First-principles data

NaI in Fm-3m was studied in PBE, where its mean electron mass equals 0.27 electron masses. Sr₂HfTiO₆ in Pmm2, #25 was studied in PBE, where its mean electron mass equals 1.51 electron masses. Within r²SCAN, Mg2GeO4 in Fd-3m (+1.5% biaxial strain in the (001) plane) is found to have a mean electron mass of 0.34 electron masses. chalcopyrite BeSiAs₂ was studied in r²SCAN, where its mean electron mass equals 0.34 electron masses. Within PBEsol, zinc silicon nitride (ZnSiN₂) in P3m1, #156 (under an applied pressure of 4.5 GPa) is found to have a mean electron mass of 0.25 electron masses. Within r²SCAN, Tl₄As₂O₇ in P3̄m1, #164 is found to have a mean electron mass of 0.46 electron masses. silver aluminum oxide (AgAlO₂) in P6₃/mmc, #194 was studied in PBEsol, where its mean electron mass equals 0.50 electron masses. Ge₂CO₂ in I4̄m2, #119 was studied in LDA, where its mean electron mass equals 0.26 electron masses. ThCoBi in F4̄3m, #216 was studied in r2SCAN+rVV10, where its mean electron mass equals 0.49 electron masses. Within r2SCAN+rVV10, HgZn₂S₃ in Imm2, #44 is found to have a mean electron mass of 0.16 electron masses. wurtzite GeC in P63mc (at 1.5 GPa) was studied in PBEsol, where its mean electron mass equals 0.33 electron masses. Within GLLB-SC, magnesium germanium nitride (MgGeN₂) in R3̄m, #166 (ε_biax = +1.5% in the (0001) plane) (remark: doubtful) is found to have a mean electron mass of 0.23 electron masses. VCoSi in F-43m was studied in PBEsol, where its mean electron mass equals 0.33 electron masses. B₄AsN₃ in P4̄3m, #215 was studied in PBEsol, where its mean electron mass equals 0.31 electron masses. Within LDA, B1 strontium sulphide (uniaxial strain ∥ [111]: +2.4%, transverse dimensions constant) is found to have a mean electron mass of 0.39 electron masses. Within PBEsol, antifluorite rubidium selenide (ε_biax = -1.5% in the (001) plane) is found to have a mean electron mass of 0.31 electron masses. As measured, CdTe (F-43m) has an electron mass of 0.0963 m_e. Within PBE, cubic cadmium telluride is found to have a mean electron mass of 0.05 electron masses. Within r2SCAN+rVV10, Tl₄SnS₃ in I4cm, #108 is found to have a mean electron mass of 0.34 electron masses. Ca3NSb in Pm-3m (+1.6% uniaxial strain along [001], other dimensions held) was studied in RPBE, where its mean electron mass equals 0.18 electron masses. AlB2N2P in I-4m2 (-3.6% uniaxial strain along [100]) was studied in rev-vdW-DF2, where its mean electron mass equals 0.34 electron masses. GeSiC2 in P-4m2 (+0.5% uniaxial strain along [001]) was studied in revPBE+D3(BJ), where its mean electron mass equals 0.30 electron masses. Within r²SCAN, NaTaN2 in R-3m is found to have a mean electron mass of 0.61 electron masses. Within PBEsol, silver indium tungstate (AgInW₂O₈) in P2, #3 (remark: doubtful) is found to have a mean electron mass of 2.49 electron masses. Within PBE+D3, Al₂PSb in P4̄m2, #115 (under an applied pressure of 2 GPa) (remark: doubtful) is found to have a mean electron mass of 0.22 electron masses.